Simulation summary

YNi3BeB in P6/mmm
functional: r²SCAN
net magnetic moment: 0.00 μB/formula unit

W3Be2B2 in Immm
functional: r²SCAN
net magnetic moment: 0.00 μB/formula unit